First-principles data

Ba5PbS6 (space group C2/m) by r2SCAN+rVV10 shifted to the HSE06 gap → refractive index at long wavelengths 2.26, electronic permittivity 5.09, refractive index at 589 nm 2.38, birefringence at long wavelengths 0.002, birefringence at 589 nm 0.002, Abbe number 13
triclinic C14H10O2 (space group #2) by r2SCAN+rVV10 → mean Bader charge (C) 0.12 e, mean Bader charge (H) 0.06 e, mean Bader charge (O) -1.17 e
orthorhombic BaGdAgPo3 (space group #63) by r2SCAN+rVV10 → electrons per atom (filled shells, Ag 4d) 9.8, band centre from the valence band top (filled shells, Ag 4d) -4.44 eV, electrons per atom (filled shells, Po 6p) 4.8, band centre from the valence band top (filled shells, Po 6p) -2.24 eV
tetragonal TaNi6Ga (space group #123) by DFT-HSE06 (remark: doubtful: it includes the strain energy of another functional's geometry) → formation energy -0.3 eV/atom
orthorhombic AgPdIrO4 (space group #74) by DFT-r2SCAN → states at the Fermi level per eV per atom of its element (Ag 4d) 0.17, states at the Fermi level per eV per atom of its element (Pd 4d) 0.54, states at the Fermi level per eV per atom of its element (Ir 5d) 0.91, states at the Fermi level per eV per atom of its element (O 2p) 0.24
YTa3O6 (space group P63/mcm), temperature: 300 by DFT-r2SCAN → lattice thermal conductivity in its best direction at 300 K by the Boltzmann equation in r2SCAN 38.88 W/(m K), mean lattice thermal conductivity with one isotope of each element at 300 K by the Boltzmann equation in r2SCAN 29.25 W/(m K), share of the heat-carrying phonons' scattering that is by four-phonon collisions at 300 K by the Boltzmann equation in r2SCAN 4.6 %, free path beyond which half of the heat is carried at 300 K by the Boltzmann equation in r2SCAN 79.1 nm, lattice thermal conductivity along a at 300 K by the Boltzmann equation in r2SCAN 38.88 W/(m K), lattice thermal conductivity along b at 300 K by the Boltzmann equation in r2SCAN 38.88 W/(m K)
full-Heusler Ni2HfSn by DFT-PBEsol → lattice constant a 6.199 Å; vs measured: a = 6.237 Å (AlCu2Mn type, powder)
hexagonal ZrTiGe (space group #189) by DFT-PBEsol → formation energy -0.6 eV/atom